| crystal | symmetry | functional | result |
|---|---|---|---|
| Ru5Rh7 | Cmmm | r²SCAN | resistivity–mean free path product along the worst axis 7.56 ×10⁻¹⁶ Ω m² |
| CoNi9Rh2 | P4/mmm | r²SCAN | resistivity–mean free path product along the worst axis 8.38 ×10⁻¹⁶ Ω m²; current spin polarization 39 % |
| Ba2MgAu3As4 | P-4m2 | r²SCAN | resistivity–mean free path product along the worst axis 341 ×10⁻¹⁶ Ω m² |
| SrGa2Sn4 | Cmmm | r²SCAN | resistivity–mean free path product along the worst axis 57.3 ×10⁻¹⁶ Ω m² |
| La7Pt4Au | Cm | r²SCAN | resistivity–mean free path product along the worst axis 34.2 ×10⁻¹⁶ Ω m² |
| TaW14Mo | Cmmm | r²SCAN | resistivity–mean free path product along the worst axis 10.5 ×10⁻¹⁶ Ω m² |
| La8RuGa2 | C2/m | r²SCAN | resistivity–mean free path product along the worst axis 34.9 ×10⁻¹⁶ Ω m² |
| IrPtGe6S2 | P-1 | r²SCAN | resistivity–mean free path product along the worst axis 50.3 ×10⁻¹⁶ Ω m² |
| HfPdAu2 | Pmmn | r²SCAN | resistivity–mean free path product along the worst axis 24.7 ×10⁻¹⁶ Ω m² |
| Sc3Zr3MnAs2 | P-62m | r²SCAN | resistivity–mean free path product along the worst axis 59.5 ×10⁻¹⁶ Ω m²; current spin polarization 4 % |
| YZrFe6B4 | Pmmm | r²SCAN | resistivity–mean free path product along the worst axis 18.4 ×10⁻¹⁶ Ω m²; current spin polarization 36 % |
| Mn3Rh4Sn | I4/mmm | r²SCAN | resistivity–mean free path product along the worst axis 16.1 ×10⁻¹⁶ Ω m²; current spin polarization 20 % |